Calculated properties

formula, symmetry, method, HSE06 electronic dielectric constant
PbTi₃O₇, "P2₁/m, monoclinic", "HSE06, on the structure from r²SCANh", 5.37
Li₂Sr₈O(O₂)₈, "I4/mmm, tetragonal", "HSE06, on the structure from r²SCAN", 2.99